Simulation summary

Sc4Ti2MgZnN2 (I4/mmm) was studied in HISS, where its cell volume equals 323.0 Å³ and its number of formula units Z equals 2.
monoclinic Zr₄AsSe₅ (C2/m) was studied in PBEsol, where its cell volume equals 455.6 Å³ and its number of formula units Z equals 2.
Within AM05, rhombohedral Ga₂O₃ (R-3) is found to have a cell volume (hexagonal axes, 30 atoms) of 306.4 Å³.
Within r²SCAN+rVV10, triclinic Tl₂Hg₂Se₂S (P-1) is found to have a cell volume (7 atoms) of 196.1 Å³.